Calculated properties

1. Gd7Ni8SbO16 in P-1: r2SCAN volume of the conventional unit cell 510.7 Å³, number of atoms in the cell 32